Computed values

With HSE06, we obtain for MgCd2S2Te (space group No. 156) ((0001) biaxial strain, ε = +1.5%) a strain normal to the (0001) plane of -1.137 %.